Computed values

- Co3RuPd4Si4 (I-42m): HSE12s (remark: doubtful: the cell isn't fully relaxed) calculated energy band gap 0.00 eV
- BaSrHgSn (P4/mmm), 2 + 2 superlattice: hybrid DFT (HSE06) calculated energy band gap 0.00 eV
- NaLi3Mo6Se6S2 (R3): hybrid DFT (HSE06) calculated energy band gap 2.09 eV
- CrPbS2 (R-3m): PBEsol+DMFT calculated energy band gap 0.00 eV
- Sn0.738Si0.262O2 (P42/mnm), random alloy: hybrid DFT (HSE06) calculated energy band gap 3.19 eV
- LiBaYBr6 (P-31c): hybrid DFT (HSE06) calculated energy band gap 5.60 eV
- Cs5K3Cl8 (R-3m): hybrid DFT (HSE06) calculated energy band gap 6.15 eV
- BaGa2O4 (Ama2): GW (G₀W₀@r2SCAN) calculated energy band gap 5.67 eV
- Bi0.208Sb1.792S3 (Pnma), random alloy: hybrid DFT (HSE06) calculated energy band gap 1.87 eV
- Au3AlGa2O6 (C2/m): HISS calculated energy band gap 2.12 eV
- PbTiO3 (P21/m), -1.5% biaxial strain in the (100) plane: DD-PBE0+SOC calculated energy band gap 4.17 eV
- CuAlSeS (Cc): hybrid DFT (HSE06) calculated energy band gap 2.68 eV
- Ni3Co2 (C2/c): hybrid DFT (HSE06) calculated energy band gap 0.00 eV
- TaRhGe (F-43m): hybrid DFT (HSE06) calculated energy band gap 1.74 eV
- Al5P2AsSb2 (Imm2): hybrid DFT (HSE06) calculated energy band gap 1.53 eV
- GeSiCSn (Cc), at 10 GPa: hybrid DFT (HSE06) calculated energy band gap 0.39 eV